When lithium dimolybdate in Cmc2₁ is calculated with r2SCAN+rVV10, the unit cell volume (44 atoms) is 497.2 Å³.